DFT results

We ran r²SCAN on Hf₃CoRu₂ [P4/mmm] and found that its unsigned quadrupole coupling constant (QCC) of Ru is 8.38 MHz and its max. NQR freq. (Ru) is 2.51 MHz.
We ran r2SCAN+rVV10 on CsBaAcCl₆ [P-31c] and found that its unsigned quadrupole coupling constant (QCC) of Ba is 30.2 MHz, its max. NQR freq. (Ba) is 15.1 MHz, its electric field gradient Vzz at Ac is 10.9 ×10²¹ V/m², its actinium electric field gradient (EFG) asymmetry parameter is 0.00, its electric field gradient Vzz at Cl is -1.77 ×10²¹ V/m² and its chlorine electric field gradient (EFG) asymmetry parameter is 0.94.
When Ca8H2As4O [I4/mmm] is calculated with r²SCAN, the unsigned quadrupole coupling constant (QCC) of O is 2.74 MHz and the max. NQR freq. (O) is 0.821 MHz.
When Ti₅ZnAl₃ [P6₃/mcm] is calculated with r²SCAN, the unsigned quadrupole coupling constant (QCC) of Al is 6.37 MHz and the max. NQR freq. (Al) is 1.87 MHz.
When Zr₂Ni₉In [P4/mmm] is calculated with r²SCAN, the unsigned quadrupole coupling constant (QCC) of In is 2.79 MHz and the max. NQR freq. (In) is 0.466 MHz.
We ran r²SCAN on TiMoP [P-62m] and found that its unsigned quadrupole coupling constant (QCC) of Mo is 2.03 MHz and its max. NQR freq. (Mo) is 0.606 MHz.
We ran r2SCAN+U on Li₃CoMnO₅ [C2/m] and found that its unsigned quadrupole coupling constant (QCC) of Mn is 28.2 MHz and its max. NQR freq. (Mn) is 8.18 MHz.
We ran r²SCAN on Ba₂MgAu₇ [P-4m2] and found that its unsigned quadrupole coupling constant (QCC) of Mg is 2.03 MHz and its max. NQR freq. (Mg) is 0.610 MHz.